According to r²SCAN+rVV10, BaRh (R3̄m) has a μ_Rh of 0.51 Bohr magnetons.
According to DFT (r2SCAN), YPt₇Sn₂Ge₂ (I4/mmm) has an Y 4d contribution to N(EF) in states per eV per Y atom of 0.37, a Pt 5d contribution to N(EF) in states per eV per Pt atom of 0.18, a Sn 5s contribution to N(EF) in states per eV per Sn atom of 0.083, a Sn 5p contribution to N(EF) in states per eV per Sn atom of 0.34, a Ge 4s contribution to N(EF) in states per eV per Ge atom of 0.049 and a Ge 4p contribution to N(EF) in states per eV per Ge atom of 0.26.
According to DFT (r2SCAN), Ca₂Pd₃AgSb₄ (P4̄m2) has a bulk modulus B of 80 GPa.
At the r²SCAN+U level, Na₂PuBr₆ (Pnnm) shows a formation enthalpy of -1.70 eV per atom.
At the r²SCAN+rVV10 level, P63/mmc WSe2(0001) on Pnnm RuSb2(010) shows a W_sep of 0.33 J m⁻², a shortest film–substrate distance of 3.45 Å and an interface dipole potential step ΔV of -0.06 eV.
At the MACE-MPA-0 (machine-learned potential) level, Zn5NiSe8 (F-43m) shows an atomic volume of 21.7 Å^3/atom.
At the DFT (r2SCAN) level, 151Eu Mössbauer spectroscopy of layered perovskite Na₂Eu₂Ti₃O₁₀ shows a europium isomer shift referenced to EuF₃ of -2.4 mm/s.
According to r²SCAN+rVV10, Y₆RuSb₂ (P6̄2m) has a total spin moment (SOC included) of 0.96 μB per formula unit.
According to DFT (PBEsol), ordered Sn₀.₇₅Si₀.₂₅O₂ (I4̄2m) has a static dielectric constant of 25.5.
At the DFT (r2SCAN) level, Ca3PtO6 (R-3) shows an elastic tensor component C15 of 6.6 GPa.
At the DFT (r2SCAN) level, ordered Sc₀.₂Al₀.₄Ga₀.₄N (R3m) shows a lowest optical-branch frequency at the BZ center (negative for an imaginary mode) of 78.77 cm^-1.
According to DFT (r2SCAN), Cu₂ZrTeS₂ (C2/m) has an elastic tensor component C11 of 105 GPa, an elastic tensor component C12 of 32.4 GPa, an elastic tensor component C13 of 26.1 GPa, an elastic tensor component C22 of 99.4 GPa, an elastic tensor component C23 of 17.6 GPa and an elastic tensor component C33 of 55.7 GPa.
At the r²SCAN+rVV10 level, C₃H₂AgN₃O₃ (P2₁/c) shows a ∂Eg/∂p of -53.5 meV/GPa, a theoretical dE_g/d ln V of 1.44 eV, a theoretical logarithmic volume derivative of the minimum direct bandgap of 2.03 eV and a bulk modulus of elasticity of 26.9 GPa.
At the r²SCAN with HSE06 band edges level, V_P in Li₄P₂S₆ (P3̄m1) (Wyckoff 2d, x = 1/3, y = 2/3, z = 0.82) (remark: further charges may be stable) shows a zero-phonon line for hole capture in charge state -1 of 2.16 eV, a lattice reorganization energy λ (h⁺ capture, initial q = -1) of 0.81 eV, a mean phonon energy ħω for hole capture at q = -1 of 34 meV, a lower limit on the Huang–Rhys factor for hole capture by a center of charge -1 of 23.8, a classical energy barrier for hole capture by multiphonon emission at charge -1 of 0.56 eV and a peak emission energy Eem for hole capture at charge -1 (if radiative) of 1.35 eV.
At the DFT (r2SCAN) level, a neutral As vacancy in BaFe2As2 (I4/mmm) (As-rich) shows a ΔEf without atomic relaxation of 3.73 eV and a total moment difference (final − initial) of 0.0 Bohr magnetons.
At the DFT (r2SCAN) level, KPO₃NH₃ (P2₁/c) shows an atomic volume of 12.0 Å^3/atom.
At the r²SCAN + spin-orbit coupling level, mobile electrons in KClO₄ (Pnma) shows a Seebeck coefficient α for a doping density of 1e+18/cm³ at 900 K of -572 μV/K, a Seebeck coefficient α for a doping density of 1e+19/cm³ at 900 K of -375 μV/K and a Seebeck coefficient α for a doping density of 1e+20/cm³ at 900 K of -188 μV/K.
At the DFT (r2SCAN) level, C8H4Cr2S8P2 (Cmce) shows a hole eff. mass (directional harmonic avg.) of 1.313 m_0.
According to DFT (r2SCAN), DyPt₂Si₂ (I4/mmm) has a L* of 76, a colour parameter a* of -2, a colour coordinate b* of 7 and a C* value in CIELAB color space of 7.
According to RPA@r²SCAN, HfPtO₄ (C2/m) has a formation enthalpy of -1.91 eV per atom.
According to DFT (r2SCAN), 99Ru Mössbauer spectroscopy of La₃RuIn (P2₁/m) has a Ru Mössbauer shift δ (w.r.t. Ru metal) of -0.04 mm/s, a Ru quadrupole coupling constant of -1.18 mm/s, a ruthenium electric field gradient (Vzz) of -15.2 ×10²¹ V/m² and an asymmetry parameter of the electric field gradient at Ru of 0.17.
According to DFT (r2SCAN), La₃CoGe₃ (Imm2) has an average energy of a set of vacancies of 1.23 eV.
According to DFT (r2SCAN), Hf3Ni3PdAs4 (Pm) has an ωp of 0.94 eV, a root mean square (RMS) electron velocity on the Fermi surface of 2.15 ×10⁵ m/s, a resistivity–mean free path product (ρλ) of 132 ×10⁻¹⁶ Ω m², a min. plasma freq. of 0.67 eV, a plasma frequency along the direction where it is highest of 1.13 eV and a resistivity–mean free path product along the best axis of 85.3 ×10⁻¹⁶ Ω m².
At the r²SCAN+rVV10 with HSE06 band edges level, Ge vacancy in GaGeTe (R-3m) (in the growth that favours it most) shows an E_form at the VBM (q = 0) of 1.88 eV, an E_form at the VBM (q = -1) of 1.91 eV and an E_form at the VBM (q = -2) of 2.01 eV.